SnSi3 in P2_1/m by PET-OMat-S (machine-learned potential) => unit cell volume 379.3 Å³, number of formula units Z 4, volume per atom 23.70 Å³
Ta4CN in P-3 by PET-MAD-S 1.6 (machine-learned potential) => unit cell volume (18 atoms) 243.7 Å³, volume per atom 13.54 Å³
Ba2SrRuS6 in I4/m by DFT (PBEsol) => unit cell volume 481.4 Å³, number of formula units Z 2
Au4Si in I4/m by DFT (r2SCAN) => unit cell volume 172.6 Å³, number of formula units Z 2
LiCeZnAs2 in P3m1 by DFT (r2SCAN) => unit cell volume (Z = 1) 108.5 Å³
W2Rh9Ga in P4/mmm by DFT (r2SCAN) => unit cell volume 168.0 Å³, number of formula units Z 1
SrHfN2O8 in P-3 by hybrid DFT (HSE06) => unit cell volume 139.2 Å³, number of atoms in the cell 12, volume per atom 11.60 Å³
Te in R-3 by DFT (r2SCAN) (remark: doubtful: two programs disagree under PBEsol) => unit cell volume (hexagonal axes, 18 atoms) 663.6 Å³
Ba2MnO3 in C2/c by r²SCAN+U => unit cell volume 856.3 Å³, number of atoms in the cell 48
CaCo2CO in Fmmm by DFT (PBE) => unit cell volume 577.8 Å³, number of atoms in the cell 40, volume per atom 14.45 Å³
CaIn2Se4 in I422 by optB88-vdW => unit cell volume 391.9 Å³, number of formula units Z 2, volume per atom 27.99 Å³
CoNi2Cu in Pmmm by DFT (r2SCAN) => unit cell volume (4 atoms) 43.20 Å³
ZrNbAs in Pnma by DFT (r2SCAN) => unit cell volume 219.2 Å³, number of atoms in the cell 12, volume per atom 18.27 Å³
MgZnSSe in R3m by CHGNet 0.3.0+D3(BJ) (machine-learned potential) => unit cell volume (hexagonal axes) 271.1 Å³, number of atoms in the cell 12, volume per atom 22.59 Å³
Pd2CuSn in Pmmn by PET-OMat-S (machine-learned potential) => unit cell volume (8 atoms) 126.1 Å³
kesterite-type Cu2ZnSiS4 by hybrid DFT (HSE06) => unit cell volume (Z = 2) 293.3 Å³, volume per atom 18.33 Å³
Sc3Al2AgSe8 in R3m by SCAN+rVV10 => unit cell volume (hexagonal axes, 42 atoms) 989.7 Å³
Ag3In4Bi in Pm by PET-OMat-S (machine-learned potential) => unit cell volume (Z = 1) 195.9 Å³
Ta5MoSi2 in P-4m2 by DFT (PBEsol) => unit cell volume (Z = 1) 127.6 Å³
TaVMo2P4 in Pmm2 by PET-OMat-S (machine-learned potential) => unit cell volume 116.5 Å³, number of atoms in the cell 8
natroxalate (NaCO2) by DFT (PBEsol) => unit cell volume (Z = 4) 189.6 Å³
Ca2PdTl in Fm-3m by DFT (r2SCAN) => unit cell volume 398.6 Å³, number of atoms in the cell 16
Rb2TiTeO6 in R3 by DFT (r2SCAN) => unit cell volume (hexagonal axes) 477.9 Å³, number of formula units Z 3, volume per atom 15.93 Å³
ZrO2 in P4_2/nmc by PET-OMat-S (machine-learned potential) => unit cell volume 69.34 Å³, number of formula units Z 2